DFT results

At the r²SCAN level, tetragonal PdIn4 (space group P4/mmm) (remark: metallic, and in good metals electrons carry most of the heat) shows a ratio of bulk to shear moduli (K/G) of 4.23, a longitudinal sound velocity v_L of 3.20 km/s, a shear-wave speed c_s of 1.36 km/s, an average elastic wave velocity v_m of 1.53 km/s, a characteristic Debye temperature Θ of 157 K and a glass limit of κ_lat of 0.39 W m⁻¹ K⁻¹. At the r2SCAN+rVV10 with HSE06 band edges level, the cubic FeSi(100)/rhombohedral AgScO2(01-12) interface shows a hole barrier from the film into the substrate of 1.48 eV and an electron barrier from the substrate into the film of -0.582 eV. According to r²SCAN, W4MnSi2 (space group I4/mcm) has a density of 14.28 g/cc, an energy above the lowest-energy combination of other phases of 185 meV per atom, a cohesive energy E_c of 6.34 eV per atom and a D(E_F) of 0.49 per eV per atom. At the r2SCAN+rVV10 level, a-Hf17.5Y9.8Ti4.9Zr2.8O65 (remark: a learned potential made the glass) shows a density of 7.327 g/cc, a Young's modulus E of 142.425 GPa, a ⟨CN_cation⟩ of 6.411, an average nearest-neighbor bond length of 2.153 Å and an energy of formation of -3.726 eV per atom. According to r²SCAN, tetragonal La2IrO6 (space group P42/mnm) has an average volume per atom of 15.4 Å³/atom. At the r2SCAN+U level, orthorhombic MnInGaO4 (space group Imma) (at 300 K) shows a lattice heat conductivity of 19 W m⁻¹ K⁻¹, a phonon thermal conductivity of the isotopically pure crystal of 19 W m⁻¹ K⁻¹, a lattice thermal conductivity κ_L for 100 nm grains of 8.0 W m⁻¹ K⁻¹, a lattice contribution to the thermal diffusivity of 6.9 mm²/s, a heat capacity at constant volume (C_v) of 2.78 MJ/(m³ K) and a specific-heat-weighted anharmonic phonon linewidth in percent of frequency of 1.6. According to BEEF-vdW, Ba9Te2Se (space group C2/m) has a density of states N(E) averaged over approximately E_F ± 0.4 eV of 1.344 states/eV per atom. According to r²SCAN, copper-titanium metallic glass (74 at.% Cu and 26 at.% Ti) (remark: a learned potential made the glass; some cells are partly ordered) has a harmonic specific heat at 100 K of 0.257 J g⁻¹ K⁻¹, a harmonic specific heat at 150 K of 0.330 J g⁻¹ K⁻¹, a harmonic specific heat at 200 K of 0.364 J g⁻¹ K⁻¹, a harmonic specific heat at 250 K of 0.383 J g⁻¹ K⁻¹, a harmonic specific heat at 300 K of 0.393 J g⁻¹ K⁻¹ and a harmonic specific heat at 400 K of 0.404 J g⁻¹ K⁻¹.